Calculated properties

Task: estimate the MACE-MPA-0 (machine-learned potential) result for Lu2BiSbO6 (space group R3).
Answer: compression modulus 39 GPa

Q: What does DFT-r2SCAN give for CuSnSbO6 (space group P42nm)?
A: The elastic stiffness constant C11 is 251 GPa, the elastic stiffness constant C12 is 170 GPa, the elastic stiffness constant C13 is 137 GPa, the elastic stiffness constant C33 is 426 GPa, the elastic stiffness constant C44 is 104 GPa and the elastic stiffness constant C66 is 187 GPa.

Task: estimate the r²SCAN+rVV10 and r²SCAN result for NaHoSe2 (space group R-3m).
Answer: Froehlich coupling parameter of the electron polaron 1.73, binding energy of the electron polaron 47 meV, m*_pol (electron) 0.70 m_e, Fröhlich electron-phonon coupling parameter for holes 1.92, polaron binding energy Ep (holes) 53 meV and polaronic hole mass 1.1 m_e

Task: estimate the SevenNet-l3i5 (machine-learned potential) result for CaBeZn2O4 (space group I-42m).
Answer: lowest zone-center optical phonon frequency (negative if imaginary) 148.6 1/cm

Q: What does DFT-r2SCAN give for the (10-10) surface of BiAlIrO6 (space group P-31c) (ending in Al (out of AlIr) over half a plane of O, half a plane of O, Ir (out of AlIr) and Bi2O4)?
A: The E_vac − EF is 6.19 eV.

Task: estimate the DFT-r2SCAN result for recoil-free γ-ray resonance absorption by iridium-193 in ScIr3Al2 (space group P4/mmm).
Answer: average isomer shift relative to Ir metal -0.03 mm/s

Q: What does r²SCAN with HSE06 band edges give for a TiPdGe/ZnO(10-10) Schottky contact (remark: this method failed its lab check)?
A: The ΦBn is -0.22 eV and the ΦBp is 2.72 eV.

Task: estimate the r²SCAN+rVV10 result for Na2AgCl3 (space group Immm) (+2% (001) biaxial strain).
Answer: theoretical band gap Eg 3.07 eV

Task: estimate the DFT-r2SCAN result for ScCo4Al3 (space group P4/mmm).
Answer: occupation n_3d per Sc atom 2.1, occupied Sc 3d band centre relative to EF -2.46 eV, occupation n_3d per Co atom 8.0, occupied Co 3d band centre relative to EF -1.91 eV, occupation n_3p per Al atom 2.4 and occupied Al 3p band centre relative to EF -3.79 eV

Q: What does r²SCAN+rVV10 give for CrSi2-type NbGe2(10-10) grown on orthorhombic TiSi(210)?
A: The work per unit area to separate the interface into two free surfaces is 2.58 J m⁻², the shortest nearest-neighbour distance across the interface is 2.40 Å and the work function difference (NbGe2 minus TiSi) is -0.693 eV.

Task: estimate the DFT-r2SCAN result for Ag2Mn2GeS6 (space group C2/m).
Answer: elastic stiffness constant C46 -1.2 GPa

Q: What does r²SCAN+U give for Cd3Ni2SnO7 (space group R-3m)?
A: The total magnetic moment per atom is 0.00 Bohr magnetons per atom.